| formula | space group | system | functional | remark | result |
|---|---|---|---|---|---|
| AgGaTeSe | Cc | (010) surface | RPBE | relaxed again to a volume 10% larger than its try's | RPBE ΔE_ads(*H) 0.75 eV |
| LaCeSn6 | Fm-3m | (111) surface, slab: large | RPBE | - | RPBE ΔE_ads(*H) 0.44 eV; RPBE-calculated adsorption energy E_ads for CO -0.48 eV; RPBE-calculated ΔE_ads(H) − ΔE_ads(CO) 0.92 eV |